First-principles data

## NaCeP2Se6 (No. 14)
DFT (PBE) results
site-resolved spin magnetic moment of Ce: 0.99 Bohr magnetons